Cu2 Li1 P2 Y1 (P$\bar{3}$m1) was studied in DFT (r2SCAN), where its total spin moment equals 0.00 μB per formula unit.
Within PBE+U, Mn6WO12 (R-3) (remark: other calculations of this phase find no net moment) is found to have a total spin moment of 24.00 μB per formula unit.
Within DFT (PBEsol), Al3 Be2 Co3 Ni2 Rh6 (P4/mmm) (remark: the magnetic order is undecided) is found to have a total spin moment of 6.95 μB per formula unit.
Within DFT (PBEsol), Ni2Pd7 (Fmmm) (remark: doubtful: two programs disagree under PBEsol; another spin order may be lower) is found to have a total spin moment of 3.95 μB per formula unit.
zinc(II) oxide (ZnO) (P6$_3$/mmc) was studied in DFT (r2SCAN), where its total spin moment equals 0.00 μB per formula unit.
Within r2SCAN+rVV10, PbThBr6 (P-6) is found to have a total spin moment of 0.00 μB per formula unit.
Gd1 N2 Y1 (P4/mmm) was studied in LAK (remark: another spin order may be lower), where its total spin moment equals 7.0 μB per formula unit.
Al1 Ba1 Ca1 Pt1 (R3m) was studied in r2SCAN+rVV10, where its total spin moment equals 0.73 μB per formula unit.